CrIn12 (space group Im-3, No. 204)
functional: DFT-HSE06
remark: not the ground state
theoretical band gap: 0.0 eV

Ba3Ho2WO9 (space group P-3m1, No. 164)
functional: r2SCAN shifted to the HSE06 gap
refractive index at 589 nm (across c): 2.09
refractive index at 589 nm (along c): 2.10

AgNO2 (space group Imm2)
functional: r2SCAN+rVV10
formation energy: -0.2 eV per atom
experiment: formation enthalpy -0.117 eV/atom (orthorhombic, 298 K)

BiSb3Te3S3 (space group Cm, No. 8), p-type conduction
functional: HSE06 + spin-orbit coupling
Seebeck coefficient at 300 K (doping 1e+18 per cm³): 246 μV/K
Seebeck coefficient at 300 K (doping 1e+19 per cm³): 104 μV/K
Seebeck coefficient at 300 K (doping 1e+20 per cm³): 56 μV/K

Sc2Pd5Pt (space group Pbam, No. 55)
functional: DFT-r2SCAN
interband ε2 (3 eV): 14
interband ε2 (5 eV): 7.6

Cu2Al2Te3Se (space group C2), (001) surface
functional: r2SCAN+rVV10
surface energy: 0.6 J/m²

CaFe2N3 (space group Cmc21), double counting: fixed, bands: pbesol, kelvin: 600
functional: PBEsol+DMFT at 600 K with a fixed double counting, paramagnetic
paramagnet's gap by DMFT: 0.0 eV
mass enhancement by DMFT: 1.93
electronic heat capacity coefficient γ by DMFT, per formula unit: 17.9 mJ/(mol K²)
paramagnet's largest lasting local moment along one axis by DMFT: 0.92 μB
largest instantaneous local moment along one axis by DMFT: 2.13 μB

MgSnF6 (space group Fm-3m, No. 225)
functional: PET-MAD-S 1.6 (machine-learned potential)
lowest optical phonon at the zone centre (negative if imaginary): -56.42 cm⁻¹